First-principles data

We ran r2SCAN on rhombohedral ScHf3Fe8 (R3m) and found that its volume of the unit cell (hexagonal axes, 36 atoms) is 521.6 Å³. When Gd7FeI12 (R-3) is calculated with r2SCAN+rVV10, the volume of the unit cell (hexagonal axes) is 2189 Å³ and the number of formula units Z is 3. When orthorhombic Ge5C3 (Pmm2) is calculated with LDA, the volume of the unit cell is 108.3 Å³, the number of formula units Z is 1 and the volume per atom is 13.54 Å³. We ran r2SCAN on tetragonal FeCo4Ni4 (I4/mmm) and found that its volume of the unit cell (Z = 2) is 193.3 Å³. When cubic CoAsTe (P213) is calculated with r2SCAN+rVV10, the volume of the unit cell is 212.2 Å³ and the number of formula units Z is 4. We ran r2SCAN on LaMg2GaO5 (P-1) and found that its volume of the unit cell is 427.3 Å³ and its number of formula units Z is 4. When trigonal CsAu3Se2 (P-3m1) is calculated with SCAN, the volume of the unit cell (Z = 1) is 184.4 Å³. We ran r2SCAN on ZnCdSSe (Cm) and found that its volume of the unit cell is 383.9 Å³ and its number of atoms in the cell is 16. When rhombohedral lead tin fluoride (PbSnF4) (R-3m) is calculated with PBE, the volume of the unit cell (hexagonal axes, 18 atoms) is 320.0 Å³. When cubic sodium telluride (Na2Te) (Fm-3m) is calculated with PET-OMat-S (machine-learned potential), the volume of the unit cell is 394.7 Å³ and the number of atoms in the cell is 12. When monoclinic VPtSe3Te (Cm) is calculated with rev-vdW-DF2, the volume of the unit cell is 263.0 Å³, the number of atoms in the cell is 12 and the volume per atom is 21.91 Å³. When hexagonal TaNb7N8 (P-6m2) is calculated with HSE06, the volume of the unit cell is 167.3 Å³ and the number of atoms in the cell is 16. When monoclinic RuSb4 (P21/c) is calculated with PET-MAD-S 1.6 (machine-learned potential), the volume of the unit cell is 252.6 Å³ and the number of formula units Z is 2. When monoclinic hafnium trisulfide (HfS3) (P21/m) is calculated with HSE06+D3, the volume of the unit cell is 156.4 Å³, the number of atoms in the cell is 8 and the volume per atom is 19.55 Å³. When Ga3BiSe4Te2 (Cm) is calculated with r2SCAN+rVV10, the volume of the unit cell (20 atoms) is 552.0 Å³. When trigonal CoAgCu (P3m1) is calculated with EAM (force field) (remark: not the ground state), the volume of the unit cell is 41.08 Å³ and the number of formula units Z is 1. We ran PET-MAD-S 1.6+D3(BJ) (machine-learned potential) on Zn4Se3SF4 (P1) and found that its volume of the unit cell is 237.4 Å³ and its number of atoms in the cell is 12. When cubic molybdenum (Mo) (Im-3m) is calculated with LDA, the volume of the unit cell is 30.18 Å³ and the number of atoms in the cell is 2. When orthorhombic CoBe2 (Cmmm) is calculated with r2SCAN, the volume of the unit cell is 100.6 Å³ and the number of formula units Z is 4. When orthorhombic Ca2Cr2O5 (Pbam) is calculated with MACE-MPA-0 (machine-learned potential) (remark: not the ground state), the volume of the unit cell is 218.4 Å³ and the number of atoms in the cell is 18. When rhombohedral Mg4PdHg2 (R-3m) is calculated with MACE-MPA-0 (machine-learned potential), the volume of the unit cell (hexagonal axes, Z = 3) is 440.7 Å³. When LaMnSbO6 (P312) is calculated with HSE06, the volume of the unit cell (Z = 1) is 118.0 Å³. We ran PBEsol on Ni3Cu3Al2 (Pmm2) and found that its volume of the unit cell is 91.27 Å³ and its number of atoms in the cell is 8. When rhombohedral Na2PbUO6 (R3) is calculated with r2SCAN, the volume of the unit cell (hexagonal axes) is 413.4 Å³ and the number of atoms in the cell is 30.